Calculated properties

V2Si2O7 (P-1) by r2SCAN+U → isochoric heat capacity C_V at T = 50 K 16 J/(mol K), isochoric heat capacity C_V at T = 100 K 59 J/(mol K), isochoric heat capacity C_V at T = 200 K 133 J/(mol K), isochoric heat capacity C_V at T = 298 K 179 J/(mol K), isochoric heat capacity C_V at T = 600 K 240 J/(mol K), isochoric heat capacity C_V at T = 1000 K 261 J/(mol K)
strontium platinum aluminum germanide Sr2Pt3AlGe4 (#115) by r2SCAN → E_hull 75 meV per atom, atomisation energy per atom 4.75 eV atom⁻¹, N(E_F) 0.36 per eV per atom, Sommerfeld parameter γ from the bare DOS at E_F 8.6 mJ/(mol K²), density 9.05 g/cm³, energy of formation including the spin-orbit interaction -0.764 eV atom⁻¹
Co7Pt3 intermetallic (#12) by r2SCAN → E_hull 41 meV per atom, atomisation energy per atom 5.09 eV atom⁻¹, N(E_F) 0.70 per eV per atom, Sommerfeld parameter γ from the bare DOS at E_F 16.4 mJ/(mol K²), density 13.32 g/cm³, energy of formation including the spin-orbit interaction -0.075 eV atom⁻¹
barium thorium sulfide Ba2ThS6 (#137) by r2SCAN+rVV10 → phonon contribution to the entropy (T = 50 K) 43.2 J/(mol K), phonon contribution to the entropy (T = 100 K) 120.6 J/(mol K), phonon contribution to the entropy (T = 200 K) 238.5 J/(mol K), phonon contribution to the entropy (T = 298 K) 319.5 J/(mol K), phonon contribution to the entropy (T = 600 K) 469.8 J/(mol K), phonon contribution to the entropy (T = 1000 K) 583.2 J/(mol K)